Simulation summary

| Compound | Space group | Theory | Result |
|---|---|---|---|
| Ag₂Au₂SnSb (silver gold tin antimonide) | P4mm, tetragonal | DFT-HSE06 | volume of the unit cell 123.5 Å³; number of formula units Z 1 |
| eitelite Na₂Mg(CO₃)₂ | - | PBE0 | volume of the unit cell (hexagonal axes) 346.8 Å³; number of atoms in the cell 33 |
| Rb₂Ag₈Te₃Se₃ | Pmm2, orthorhombic | DFT-PBEsol | volume of the unit cell 402.1 Å³; number of atoms in the cell 16 |
| HfNb₃Se₆ (hafnium niobium selenide) | R3̄, rhombohedral | MACE-MPA-0 (machine-learned potential) | unit cell volume (hexagonal axes) 1469 Å³; number of atoms in the cell 60 |
| Ti₈Sb (titanium antimonide) | I4/mmm, tetragonal | DFT-r2SCAN | unit cell volume 317.0 Å³; number of atoms in the cell 18 |
| Ga₃AlO₆ (gallium aluminum oxide) | Cm, monoclinic | GFN1-xTB (tight binding) | volume of the unit cell 221.1 Å³; number of formula units Z 2 |
| K2Ag2GeS4 | Fddd | DFT-r2SCAN | conventional cell volume (72 atoms) 1798 Å³ |
| MgTi₃V₂Si₂O₁₆ | C2/m, monoclinic | DFT-r2SCAN | unit cell volume 549.6 Å³; number of formula units Z 2; volume per atom 11.45 Å³ |
| TiCoCuSn intermetallic | F4̄3m, cubic | optB88-vdW | cell volume 234.4 Å³; number of formula units Z 4; volume per atom 14.65 Å³ |
| CdHgZn3Se5 | Imm2 | DFT-r2SCAN | volume of the conventional unit cell 503.0 Å³; number of formula units Z 2 |
| Mg₂Hg₂SSe₃ | P3m1, trigonal | r2SCAN+D3(BJ) | unit cell volume (8 atoms) 212.5 Å³ |
| Li₂AuBi intermetallic | F4̄3m, cubic | r2SCAN+SOC | conventional cell volume (Z = 4) 306.2 Å³; volume per atom 19.14 Å³ |
| EuHfN2 | R-3m | DFT-r2SCAN | unit-cell volume (hexagonal axes, Z = 3) 163.7 Å³; volume per atom 13.64 Å³ |
| Al₅PAs₄ | Imm2, orthorhombic | PET-MAD-S 1.6 (machine-learned potential) | cell volume V 448.6 Å³; number of formula units Z 2 |
| YScMg₁₄ intermetallic | P4/mmm, tetragonal | DFT-r2SCAN | unit cell volume 370.9 Å³; number of formula units Z 1; volume per atom 23.18 Å³ |
| HgBrI | P4̄m2, tetragonal | DFT (LDA) | unit cell volume 204.3 Å³; number of atoms in the cell 6; volume per atom 34.05 Å³ |